| Crystal | Space group | Case | Functional | Remark | Calculated band gap [eV] | measured |
|---|---|---|---|---|---|---|
| TaRuGe | Ima2 | - | r2SCAN meta-GGA | - | 0.0 | - |
| Fe3Pd5 | Cmmm | - | r2SCAN meta-GGA | - | 0.0 | - |
| CsNdMo2O8 | P-3m1 | - | HSE06 hybrid DFT | 4f levels left out | 5.6 | - |
| SrLaAg2Sn2 | P-3m1 | in the unit cell of SrLaAg2Ge2 | r2SCAN meta-GGA | - | 0.0 | - |
| Sr2CaAlSi2 | Ibam | - | r2SCAN meta-GGA | - | 0.0 | - |
| Mg5BeNiSe8 | Immm | - | GW (G₀W₀@HSE06) | - | 1.5 | - |
| Ta6Nb | R-3 | - | v2-sregTM | - | 0.0 | - |
| Li2NiBr5 | Cm | ε_biax = -0.8% in the (010) plane | HSE06 hybrid DFT | - | 1.0 | - |
| Ti2Rh | I4/mmm | ε_biax = -3.6% in the (001) plane | GW (G₀W₀@PBEsol) | - | 0.0 | unstrained Ti2Rh (phase not stated): band gap = 0 eV (a metal, no gap) |
| CsK2VSe4 | Pnma | - | DD-r2SCANH with spin-orbit coupling | - | 2.8 | - |
| VTe3 | P21/m | - | HSE06 hybrid DFT | - | 0.0 | - |
| AgInI2 | C2/m | - | HSE06 hybrid DFT | - | 2.3 | - |
| Ho4IrIn | F-43m | - | r2SCAN meta-GGA | 4f levels left out | 0.0 | - |
| ScBr2I | C2/m | ε_biax = +2.4% in the (001) plane | HSE06+D3 | - | 3.7 | - |
| KLiBaH4 | Cmcm | - | r2SCAN meta-GGA | - | 3.4 | - |
| Ho3Al5O12 | Ia-3d | - | HSE06 hybrid DFT | 4f levels left out | 6.3 | - |
| Lu2MgO4 | Fd-3m | - | HSE06 hybrid DFT | - | 5.4 | - |
| SrHfWO6 | P-31c | - | HSE06 hybrid DFT | - | 5.0 | - |
| V3Al | Pm-3n | (001) biaxial strain, ε_∥ = +1.5%, ε_⊥ = 0 | GGA-PBEsol | - | 0.0 | unstrained V3Al (A15, Pm-3n): band gap = 0 eV (a metal, no gap) |
| ScOF (scandium oxyfluoride) | P21/c | - | GW (G₀W₀@r2SCAN) | - | 7.8 | - |
| C8H7NSe2 | P21 | - | HSE06+D3 | - | 2.0 | - |
| NbAu3 | P4/mmm | - | HSE06 hybrid DFT | - | 0.0 | - |
| LaNiBi | F-43m | [001], [110] shear strain component = +2.4% | HSE06 hybrid DFT | - | 0.5 | - |
| ZrTiPd2Si4 | Pm | ε_biax = +1.5% in the (001) plane | GGA-PBEsol | - | 0.0 | - |